Q: What does r2SCAN+rVV10, for one domain at 0 K give for Ca3CdTe4 [P-43m]?
A: The magnitude of d33 along [001] is 0.0 pC/N.